Calculated properties

With HSE06 hybrid DFT, we obtain for RuTa₅ in C2/m, No. 12 a near-Fermi-level density of states (DOS, window half-width ≈ 0.2 eV) of 0.557 states/eV per atom, a G_Hill of 92.81 GPa, a modulus of elasticity (Hill average) of 245.4 GPa, a Hill-averaged Poisson ratio of 0.322, a longitudinal acoustic velocity (polycrystalline average) of 4.664 km/s and a transverse wave speed c_T in a polycrystalline solid of 2.388 km/s.

Calculations on β-O₂Sb in C2/c, No. 15 with PET-OMat-S (machine-learned potential) yield a directionally averaged lattice thermal conductivity κ_L at room temperature of 6.669 W/(m K) and a directionally averaged lattice thermal conductivity at room temperature without isotope scattering of 6.687 W/(m K).

Calculations on a substitutional Cl impurity at the O site (ClO) in O₁₂S₃Sn₂ in P1̄, No. 2 (Wyckoff 2i, x = 0.32, y = 0.39, z = 0.86, growth conditions giving the defect its lowest formation energy) with r2SCAN+rVV10 with HSE06 band edges yield a ΔE_f(q = +1) with the Fermi energy at the VBM of -0.19 eV, a ΔE_f(q = 0) with the Fermi energy at the VBM of 2.42 eV and a ΔE_f(q = -1) with the Fermi energy at the VBM of 4.54 eV.

Calculations on BNZr₄ in Imma, No. 74 with r2SCAN meta-GGA yield a volume per atom of 17.6 Å³ per atom.

With r2SCAN meta-GGA, we obtain for a (131)-oriented β-FeP₄ surface (outermost layer P, subsurface P and Fe) a surface energy of 1.14 J/m2.

Calculations on F₄LaLu₃Se₄ in Imm2, No. 44 with DFT (PBEsol) yield a transverse wave speed c_T in a polycrystalline solid of 2.445 km/s and a Θ_D (elastic) of 310.3 K.

Calculations on B₂OsSc in Pnma, No. 62 with r2SCAN meta-GGA yield an elastic shear modulus of 139 GPa, a Young's modulus of 350 GPa, a Poisson's ratio ν of 0.26, a volumetric mass density of 9.47 g/cm³, an inverse volume compressibility of 239 GPa and a universal anisotropy index A^U of 0.42.

Calculations on Se in dilute solid solution in C49 HfSi₂ with r2SCAN meta-GGA (remark: it replaces Si) yield a solution enthalpy at the solid solubility limit of 2.35 eV and a misfit volume ΔV of 6.8 Å³ per solute atom.

Calculations on La6RuIr2Pt in R3 with r2SCAN meta-GGA yield a D(E_F) with spin-orbit interaction of 0.45 per eV per atom and an E_coh (SOC) of 5.37 eV per atom.

Calculations on C₃₀H₂₂ in P1̄, No. 2 with r2SCAN+rVV10 yield a C45 of -1.4 GPa, a C46 of 0.0 GPa and a C56 of 2.3 GPa.

Calculations on holes in La₃N₅Se₂Ta₂ in I4/mmm, No. 139 with HSE06 with spin–orbit coupling yield a 600 K Seebeck coefficient when doped to 1e+18 carriers per cubic centimeter of 543 μV K⁻¹, a 600 K Seebeck coefficient when doped to 1e+19 carriers per cubic centimeter of 351 μV K⁻¹, a 600 K Seebeck coefficient when doped to 1e+20 carriers per cubic centimeter of 173 μV K⁻¹ and a 600 K Seebeck coefficient when doped to 1e+21 carriers per cubic centimeter of 68 μV K⁻¹.

In experiments on Si (diamond cubic, Fd-3m), the thermal conductivity is 150 W/(m K) (300 K). Calculations on Si in C2/m, No. 12 (calculated at 300 K) with r2SCAN meta-GGA yield a phonon thermal conductivity of 64 W/(m K), a κ_lat without phonon-isotope scattering of 66 W/(m K), a lattice contribution to the thermal conductivity with 100 nm grains of 21 W/(m K), a phononic thermal diffusivity of 40 mm²/s, a volumetric heat capacity at constant volume of 1.58 MJ/(m³ K) and a specific-heat-weighted anharmonic phonon linewidth in percent of frequency of 0.34.